Calculated properties

## LiIrS2 (space group P-3m1)
r2SCAN results
conventional cell volume: 63.52 Å³
number of atoms in the cell: 4
volume per atom: 15.88 Å³

## Sc3SnO2 (space group P63/mmc)
r2SCAN results
conventional cell volume: 176.4 Å³
number of atoms in the cell: 12
volume per atom: 14.70 Å³

## SrLaAg2Si2 (space group P-3m1)
HSE06 results
conventional cell volume (Z = 1): 146.7 Å³
volume per atom: 24.45 Å³

## ordered ZnYCuAs1.5P0.5 (space group Cm)
HISS results
conventional cell volume (20 atoms): 382.6 Å³

## Ta2Rh5Ge (space group Pbam)
r2SCAN results
conventional cell volume: 233.9 Å³
number of atoms in the cell: 16
volume per atom: 14.62 Å³

## ordered Sc0.75Ga0.25N (space group R-3m)
PBE results
conventional cell volume (hexagonal axes, 24 atoms): 265.0 Å³

## elemental sodium (Na) (space group Im-3m)
revPBE+D3 results
conventional cell volume: 77.17 Å³
number of atoms in the cell: 2

## Fe8PtNi3 (space group P-3m1)
PBEsol results
conventional cell volume (12 atoms): 139.1 Å³

## Sc6ZrSe8 (space group Fm-3m)
r2SCAN results
conventional cell volume: 1280 Å³
number of atoms in the cell: 60
volume per atom: 21.33 Å³

## Na2PtH6 (space group Fm-3m)
PBEsol results
conventional cell volume (Z = 4): 380.0 Å³

## BC2P (space group I-42d)
r2SCAN results
conventional cell volume: 129.0 Å³
number of atoms in the cell: 16

## K2NiTe2 (space group Immm)
r²SCAN+rVV10 results
conventional cell volume: 305.3 Å³
number of formula units Z: 2